r²SCAN+U predicts that CoFe2RuO6 in R3, No. 146 has a density ρ of 5.90 g cm⁻³ and an energy above the lowest-energy combination of other phases of 60 meV per atom. r2SCAN gives iron(II) aluminate in I41/amd, No. 141 a density ρ of 4.29 g cm⁻³, an energy above the lowest-energy combination of other phases of 52 meV per atom and a cohesive energy E_c of 6.04 eV per atom. When FeAl2O4 (hercynite, Fd-3m) is measured, the density is 4.258 g/cm³ (298 K, X-ray cell volume). r2SCAN gives TbScSeS2 in Cmcm, No. 63 a density ρ of 5.26 g cm⁻³ and an energy above the lowest-energy combination of other phases of 40 meV per atom. r2SCAN gives LaFeNiAs2 in I-4m2, No. 119 a density ρ of 7.36 g cm⁻³, an energy above the lowest-energy combination of other phases of 46 meV per atom, a cohesive energy E_c of 4.61 eV per atom and a D(E_F) of 0.55 per eV per atom. r²SCAN+rVV10 gives Rb7Ca2Y7Se16 in R3m, No. 160 a density ρ of 4.46 g cm⁻³, an energy above the lowest-energy combination of other phases of 30 meV per atom and a cohesive energy E_c of 4.67 eV per atom. r²SCAN+rVV10 gives Cs3Sb2Te3 in P-1, No. 2 (spin-unpolarized) a density ρ of 4.59 g cm⁻³ and a cohesive energy E_c of 2.70 eV per atom. r2SCAN predicts that Sn2HfSiO8 in R3m, No. 160 has a density ρ of 3.103 g cm⁻³, an average nearest-neighbor distance of 1.785 Å, a lattice parameter a of 5.930 Å, a cell parameter along the c axis of 30.16 Å and a mean Hf-site bond distance (CN = 4) of 1.906 Å. r²SCAN+rVV10 predicts that CaMgSiO4·H2O in Cc has a density ρ of 2.74 g cm⁻³, an energy above the lowest-energy combination of other phases of 20 meV per atom and a cohesive energy E_c of 5.37 eV per atom. vdW-DF-cx predicts that ScRhO3 in R3c has a density ρ of 5.91 g cm⁻³ and an energy above the lowest-energy combination of other phases of 34 meV per atom. r2SCAN gives GdAlO3 in I4/mcm a density ρ of 7.53 g cm⁻³, an energy above the lowest-energy combination of other phases of 20 meV per atom and a cohesive energy E_c of 6.79 eV per atom. Experimentally, GdAlO3 (perovskite, Pnma) has a density of 7.4 g/cm³ (theoretical full density). r2SCAN predicts that ZrNi4Si3 in P4/mmm, No. 123 has a density ρ of 6.55 g cm⁻³, an energy above the lowest-energy combination of other phases of 63 meV per atom, a cohesive energy E_c of 5.45 eV per atom and a D(E_F) of 0.53 per eV per atom. PBE predicts that Be4SiN4 in Cmcm, No. 63 has a density ρ of 2.96 g cm⁻³, an energy above the lowest-energy combination of other phases of 49 meV per atom and a cohesive energy E_c of 5.58 eV per atom.